1. Ba₂ZnSb₂ (space group #72), terbium dopant on a barium site (Tb_{Ba}), defect formation energy minimized over growth conditions: r²SCAN+rVV10 with HSE06 band edges defect formation energy with EF halfway between the VBM and CBM 1.03 eV
2. Sc5GeTa18S36 (space group P312): r²SCAN+rVV10 formation energy -1.49 eV per atom